First-principles data

A neutral Sb vacancy (V_Sb) in AgSbTe [Pnma, no. 62] was studied in r²SCAN+rVV10, where its change in net spin moment caused by a single vacancy equals 0.00 μ_B.

A neutral C vacancy (V_C) in Y₂Cr₂C₃ [C2/m, no. 12] was studied in r2SCAN meta-GGA, where its change in net spin moment caused by a single vacancy equals 0.01 μ_B.

A neutral O vacancy (V_O) in Cd₂AlPaO₆ [P2₁/c, no. 14] was studied in r2SCAN meta-GGA, where its change in net spin moment caused by a single vacancy equals 0.00 μ_B.

Within r2SCAN meta-GGA, a neutral Ga vacancy in Ti6RhGa [Pmna] is found to have a change in net spin moment caused by a single vacancy of 2.79 μ_B.

A neutral Se vacancy (V_Se) in SrCa₂Cd₂As₂Se₂ [R-3m, no. 166] was studied in r2SCAN meta-GGA, where its change in net spin moment caused by a single vacancy equals 0.00 μ_B.

Within r2SCAN meta-GGA, a neutral Mn vacancy (V_Mn) in MnRu₂Ga₃ [P-3m1, no. 164] is found to have a change in net spin moment caused by a single vacancy of -3.24 μ_B.

A neutral O vacancy (V_O) in lanthanum heptatantalate [P-6c2, no. 188] was studied in r2SCAN meta-GGA, where its change in net spin moment caused by a single vacancy equals 0.00 μ_B.

A neutral Se vacancy in K2Sn2Se5 [C2/c] was studied in r2SCAN meta-GGA, where its change in net spin moment caused by a single vacancy equals 0.00 μ_B.

A neutral Al vacancy (V_Al) in CdAlSbTe [R3m, no. 160] was studied in r2SCAN meta-GGA, where its change in net spin moment caused by a single vacancy equals 2.78 μ_B.

Within r²SCAN+rVV10, a neutral Se vacancy (V_Se) in α-germanium monoselenide [Pnma, no. 62] is found to have a change in net spin moment caused by a single vacancy of 0.00 μ_B.

A neutral Ni vacancy (V_Ni) in TaNiPt [I4mm, no. 107] was studied in r2SCAN meta-GGA, where its change in net spin moment caused by a single vacancy equals 0.00 μ_B.

Within r2SCAN meta-GGA, a neutral Fe vacancy (V_Fe) in LiFe₂Ir₄Ga [P4/mmm, no. 123] is found to have a change in net spin moment caused by a single vacancy of -5.6 μ_B.